SrPd<sub>2</sub>P<sub>2</sub> (space group I4/mmm) by r²SCAN => orientation-averaged linear CTE (100 K) 13.8 ×10⁻⁶ K⁻¹, orientation-averaged linear CTE (200 K) 17.5 ×10⁻⁶ K⁻¹, orientation-averaged linear CTE (300 K) 18.6 ×10⁻⁶ K⁻¹, orientation-averaged linear CTE (400 K) 19.0 ×10⁻⁶ K⁻¹, orientation-averaged linear CTE (500 K) 19.3 ×10⁻⁶ K⁻¹, orientation-averaged linear CTE (700 K) 19.5 ×10⁻⁶ K⁻¹
MgCu2-type HfMo<sub>2</sub> by r²SCAN => orientation-averaged linear CTE (100 K) 3.3 ×10⁻⁶ K⁻¹, orientation-averaged linear CTE (200 K) 4.7 ×10⁻⁶ K⁻¹, orientation-averaged linear CTE (300 K) 5.0 ×10⁻⁶ K⁻¹, orientation-averaged linear CTE (400 K) 5.2 ×10⁻⁶ K⁻¹, orientation-averaged linear CTE (500 K) 5.3 ×10⁻⁶ K⁻¹, orientation-averaged linear CTE (700 K) 5.3 ×10⁻⁶ K⁻¹
In2TiO5 (space group Pnma) by r²SCAN => orientation-averaged linear CTE (100 K) 2.2 ×10⁻⁶ K⁻¹, orientation-averaged linear CTE (200 K) 5.0 ×10⁻⁶ K⁻¹, orientation-averaged linear CTE (300 K) 6.5 ×10⁻⁶ K⁻¹, orientation-averaged linear CTE (400 K) 7.2 ×10⁻⁶ K⁻¹, orientation-averaged linear CTE (500 K) 7.6 ×10⁻⁶ K⁻¹, orientation-averaged linear CTE (700 K) 8.0 ×10⁻⁶ K⁻¹
LiNbO3-type LiTaO<sub>3</sub> by r²SCAN => orientation-averaged linear CTE (1000 K) 14.1 ×10⁻⁶ K⁻¹
CrB-type VB (space group Cmcm) by r²SCAN => orientation-averaged linear CTE (1000 K) 7.5 ×10⁻⁶ K⁻¹, orientation-averaged linear CTE (1300 K) 7.7 ×10⁻⁶ K⁻¹
Mn<sub>3</sub>C (space group Pnma) by r²SCAN => orientation-averaged linear CTE (1000 K) 12.7 ×10⁻⁶ K⁻¹
La3CoAlS7 (space group P63) by r²SCAN => orientation-averaged linear CTE (100 K) 6.1 ×10⁻⁶ K⁻¹, orientation-averaged linear CTE (200 K) 8.8 ×10⁻⁶ K⁻¹, orientation-averaged linear CTE (300 K) 9.7 ×10⁻⁶ K⁻¹, orientation-averaged linear CTE (400 K) 10.0 ×10⁻⁶ K⁻¹, orientation-averaged linear CTE (500 K) 10.2 ×10⁻⁶ K⁻¹, orientation-averaged linear CTE (700 K) 10.3 ×10⁻⁶ K⁻¹
cubic SnTe by r2SCAN+rVV10 => orientation-averaged linear CTE (100 K) 23.0 ×10⁻⁶ K⁻¹, orientation-averaged linear CTE (200 K) 24.0 ×10⁻⁶ K⁻¹, orientation-averaged linear CTE (300 K) 25.0 ×10⁻⁶ K⁻¹, orientation-averaged linear CTE (400 K) 25.0 ×10⁻⁶ K⁻¹, orientation-averaged linear CTE (500 K) 25.0 ×10⁻⁶ K⁻¹, orientation-averaged linear CTE (700 K) 25.0 ×10⁻⁶ K⁻¹ [expt.: linear thermal expansion coefficient 21 10⁻⁶/K (cubic, 270 K)]
Lu2Ru2O7 (space group Fd-3m) by r²SCAN => orientation-averaged linear CTE (1000 K) 9.6 ×10⁻⁶ K⁻¹, orientation-averaged linear CTE (1300 K) 9.7 ×10⁻⁶ K⁻¹
Cr2N (space group P-31m) by r²SCAN => orientation-averaged linear CTE (1000 K) 11.8 ×10⁻⁶ K⁻¹, orientation-averaged linear CTE (1300 K) 12.1 ×10⁻⁶ K⁻¹
BiNiSe (space group P213) by r²SCAN => orientation-averaged linear CTE (100 K) 8.9 ×10⁻⁶ K⁻¹, orientation-averaged linear CTE (200 K) 11.7 ×10⁻⁶ K⁻¹, orientation-averaged linear CTE (300 K) 12.3 ×10⁻⁶ K⁻¹, orientation-averaged linear CTE (400 K) 12.6 ×10⁻⁶ K⁻¹, orientation-averaged linear CTE (500 K) 12.8 ×10⁻⁶ K⁻¹, orientation-averaged linear CTE (700 K) 13.0 ×10⁻⁶ K⁻¹
Ti<sub>3</sub>O (space group P-31c) by r²SCAN => orientation-averaged linear CTE (1000 K) 9.1 ×10⁻⁶ K⁻¹, orientation-averaged linear CTE (1300 K) 9.3 ×10⁻⁶ K⁻¹
α-MoO<sub>3</sub> (space group Pnma) by r2SCAN+rVV10 => orientation-averaged linear CTE (100 K) 10.8 ×10⁻⁶ K⁻¹, orientation-averaged linear CTE (200 K) 14.7 ×10⁻⁶ K⁻¹, orientation-averaged linear CTE (300 K) 15.9 ×10⁻⁶ K⁻¹, orientation-averaged linear CTE (400 K) 16.4 ×10⁻⁶ K⁻¹